We ran r2SCAN+rVV10 on Ga$_{2}$BiP (space group #122) and found that its E$_{form}$ is -0.20 eV per atom.

When La$_{2}$GeO$_{4}$(CO$_{3}$) (space group #2) is calculated with DFT-r2SCAN, the energy above the convex hull is 0.0 meV per atom, the cohesive energy per atom is 6.32 eV per atom and the density ρ is 5.36 g/cc.

We ran DFT-HSE06 on a chlorine dopant on an oxygen site (ClO) in a-O-Ga (40 at.% Ga, balance O) (site average) (remark: this method failed its lab check; a learned potential made the glass; only 3 of 6 sites gave a value; often metastable) and found that its (+/0) defect level above the top of the valence band is 4.13 eV and its (+/0) defect level below the bottom of the conduction band is -0.35 eV.

We ran DFT-r2SCAN on the (111) surface of Ba2YbReO6 (space group Fm-3m) (ending in half a plane of Yb over BaO3) and found that its μ$_{loc}$ (topmost Yb atoms) is 0.28 μ_B and its μ$_{loc}$ (topmost Re atoms) is 0.41 μ_B.

When Na$_{2}$BaSnCl$_{6}$ (space group #146) is calculated with B3LYP+SOC, the lowest optical phonon frequency at Γ (imaginary shown as negative) is 63.61 1/cm.

We ran DFT-r2SCAN on La2MgIr3Si4 (space group P-4m2) and found that its elastic constant C$_{11}$ is 214 GPa, its elastic constant C$_{12}$ is 96.8 GPa, its elastic constant C$_{13}$ is 112 GPa, its elastic constant C$_{33}$ is 214 GPa, its elastic constant C$_{44}$ is 72.7 GPa and its elastic constant C$_{66}$ is 35.3 GPa.

We ran r2SCAN+rVV10 on LiTlZnBr$_{4}$ (space group #11) and found that its conduction-band effective mass is 0.92 m_0.

When Sb$_{2}$CrO$_{2}$S$_{3}$ (space group #139) (spin-unpolarized) is calculated with DFT-HSE06, the calculated band-gap energy is 0.00 eV.

When amorphous Ge30Te36Se34 is calculated with r2SCAN with HSE06's shift (remark: a learned potential made the glass), the refractive index n at λ = 1550 nm is 3.359.

When CB electrons in As$_{2}$Te$_{2}$Se (space group #166) is calculated with HSE06 + SOC, the absolute Seebeck coefficient S(T = 600 K) at doping level N = 1e+18 cm⁻³ is -417 μV K⁻¹, the absolute Seebeck coefficient S(T = 600 K) at doping level N = 1e+19 cm⁻³ is -253 μV K⁻¹, the absolute Seebeck coefficient S(T = 600 K) at doping level N = 1e+20 cm⁻³ is -149 μV K⁻¹ and the absolute Seebeck coefficient S(T = 600 K) at doping level N = 1e+21 cm⁻³ is -97 μV K⁻¹.

We ran DFT-PBEsol on Pb$_{7}$Se$_{3}$Te$_{4}$ (space group #166) and found that its atomic volume is 31.2 A^3/atom.

We ran r2SCAN+rVV10 on amorphous Si51B39P10 oxide (remark: a learned potential made the glass) and found that its specific heat capacity in the harmonic approximation at 500 K is 1.04 J/g·K and its specific heat capacity in the harmonic approximation at 600 K is 1.12 J/g·K.